O20 Sn3 Ti7 (space group Cmmm); r2SCAN meta-GGA; cell volume 654.6 Å³; number of formula units Z 2; volume per atom 10.91 Å³
LuGaAl2O6 (space group R3); MACE-MPA-0 (machine-learned potential); unit-cell volume (hexagonal axes, Z = 3) 304.3 Å³
Ag1 Cs1 O1 (space group I4/mmm); TPSS; cell volume 671.5 Å³; number of atoms in the cell 24; volume per atom 27.98 Å³
Ta4W3 (space group I4/mmm); EAM (force field); unit cell volume (14 atoms) 237.3 Å³
RbTlO2 (space group R-3m); r2SCAN meta-GGA; unit-cell volume (hexagonal axes) 201.8 Å³; number of atoms in the cell 12
B1 Ga4 P4 Sb1 (space group R3m); r2SCAN meta-GGA; volume of the unit cell (hexagonal axes) 602.6 Å³; number of formula units Z 3; volume per atom 20.09 Å³
WZ indium arsenide; DFT (PBE); unit cell volume 118.5 Å³; number of formula units Z 2
Ac2 Bi1 Li4 Rb2 Sb3 (space group Cm); HSE06 hybrid DFT; cell volume (24 atoms) 778.4 Å³